Computed values

alpha-GeSe [Pnma, no. 62] was studied in r2SCAN+rVV10, where its unit cell volume equals 190.0 Å³ and its number of formula units Z equals 4.

Ba3CaSn2O8 [P-3m1] was studied in MACE-MPA-0 (machine-learned potential), where its volume of the conventional unit cell equals 257.6 Å³, its number of formula units Z equals 1 and its volume per atom equals 18.40 Å³.

MgMnO₃ ilmenite was studied in HSE, where its unit cell volume (hexagonal axes) equals 287.4 Å³ and its number of atoms in the cell equals 30.

Within r2SCAN+U+rVV10, CsRbFe₂I₈ [C2/m, no. 12] is found to have a unit-cell volume of 1094 Å³ and a number of atoms in the cell of 24.

Within rVV10, WMoS₃Se [Pmc2₁, no. 26] is found to have a cell volume (12 atoms) of 231.6 Å³ and a volume per atom of 19.30 Å³.

Within rigid-ion Morse (force field), Sr₂ZrTiO₆ [Amm2, no. 38] (remark: doubtful) is found to have a unit-cell volume of 266.3 Å³ and a number of atoms in the cell of 20.

Mg₂CrAsSe [P4/nmm, no. 129] was studied in r2SCAN+rVV10, where its cell volume V (10 atoms) equals 186.6 Å³ and its volume per atom equals 18.66 Å³.

Within CHGNet 0.3.0 (machine-learned potential), InCu₇O₄ [P2/m, no. 10] is found to have a conventional cell volume (Z = 1) of 164.5 Å³ and a volume per atom of 13.71 Å³.

Within GGA-PBEsol, PdSc₂SnO₆ [P6̄m2, no. 187] is found to have a conventional cell volume (10 atoms) of 123.6 Å³.

La4N2SSe2 [C2/m] was studied in GGA-PBEsol, where its unit cell volume (18 atoms) equals 422.9 Å³ and its volume per atom equals 23.50 Å³.

Within r²SCAN, W₃Mo₂ [R3̄m, no. 166] is found to have a unit-cell volume (hexagonal axes) of 237.1 Å³ and a number of formula units Z of 3.

Y₂ScGaN₄ [C2/m, no. 12] was studied in MACE-MPA-0+D3(BJ) (machine-learned potential), where its volume of the conventional unit cell equals 198.6 Å³, its number of atoms in the cell equals 16 and its volume per atom equals 12.41 Å³.

Zn₁₉S₁₈ [P3m1, no. 156] was studied in r²SCAN, where its conventional cell volume equals 735.2 Å³ and its number of atoms in the cell equals 37.

As₂SbTe₂S [P3̄m1, no. 164] was studied in r²SCAN, where its volume of the unit cell (Z = 1) equals 150.0 Å³.

Ni₄SnSi₃ [Cmm2, no. 35] was studied in GGA-PBEsol, where its cell volume equals 201.6 Å³ and its number of formula units Z equals 2.

SrPdGe3 [I4mm] was studied in LDA, where its cell volume (10 atoms) equals 198.4 Å³ and its volume per atom equals 19.84 Å³.

Within GGA-PBEsol, HfTiSi [P6̄2m, no. 189] is found to have a volume of the conventional unit cell of 150.9 Å³, a number of atoms in the cell of 9 and a volume per atom of 16.77 Å³.

Within r²SCAN, Co₂PdNi₃As₃ [Amm2, no. 38] is found to have a unit cell volume of 224.5 Å³ and a number of atoms in the cell of 18.

Within MACE-MPA-0 (machine-learned potential), LaRhPdBiAs [P4/nmm, no. 129] is found to have a unit cell volume of 220.1 Å³ and a number of formula units Z of 2.

Pd2Ni2GeTi [P4mm] was studied in PET-OMat-S (machine-learned potential), where its unit cell volume equals 85.28 Å³ and its number of atoms in the cell equals 6.

MgTiS3 [P1] was studied in LDA, where its unit cell volume equals 187.5 Å³ and its number of atoms in the cell equals 10.

MoCu₃Al₂ [P4/mmm, no. 123] was studied in PET-OMat-S (machine-learned potential), where its volume of the unit cell (Z = 1) equals 79.69 Å³.

Within GGA-PBE, Ba₃Er₄O₉ [R3, no. 146] is found to have a volume of the conventional unit cell (hexagonal axes, Z = 3) of 810.2 Å³.

Ba₁₀Cu₅O₁₇ [P1̄, no. 2] was studied in r²SCAN, where its volume of the unit cell (32 atoms) equals 522.2 Å³ and its volume per atom equals 16.32 Å³.